r²SCAN predicts that W3Ti (space group Fm-3m, No. 225) has a cell volume per atom of 16 A^3/atom.
r²SCAN gives PtCaSrBa2 (space group P4/mmm, No. 123) an average imaginary part of the interband relative permittivity (800–2500 nm) of 25.
HSE06 predicts that AgBSe2 (space group P21, No. 4) has a calculated smallest direct band-gap energy Eg,dir of 1.98 eV and a calculated fundamental gap including spin–orbit effects of 1.49 eV.
r²SCAN predicts that the (10-2) surface of PdSn7Si16O48 (space group P2) has an E_surf of 1.3 J/m^2.
r²SCAN predicts that silver gallium ditelluride (space group I-42d, No. 122) (remark: without LO-TO splitting) has a highest-frequency Γ mode without LO–TO splitting of 201 cm⁻¹.
PBEsol gives SnInLa2 (space group P4/mmm, No. 123) an incompressibility of 55 GPa.
r²SCAN gives BiGaAu6Ba2 (space group C2/m, No. 12) a hyperbolic bandwidth of 0.00 eV and an average imaginary part of the interband relative permittivity (800–2500 nm) of 39.
r²SCAN predicts that Rh6Ni5V (space group Immm, No. 71) has an E_form of -0.1 eV per atom.